First-principles data

double perovskite LiLa₂IrO₆ (011), terminated by a half layer of Li, with O beneath, from the bulk band edges | DFT-HSE06 | surface ionization energy: 4.71 eV
Sr₅Cr₃O₁₂F in #4 | DFT-HSE06 | calculated least direct gap: 2.29 eV
AgBiOTe in P4/nmm | r2SCAN+rVV10 (remark: no self-trapped carrier was found) | hole self-trapping energy: 0.00 eV
CdAs2 in Pna21, at 300 K | r2SCAN+rVV10 | lattice thermal conductivity: 4.5 W/(m K) | isotopically pure lattice thermal conductivity: 4.5 W/(m K) | lattice thermal conductivity in 100 nm grains: 1.9 W/(m K) | lattice thermal diffusivity: 3.1 mm²/s | isochoric heat capacity: 1.45 MJ/(m³ K) | heat capacity weighted anharmonic linewidth percent of frequency: 1.5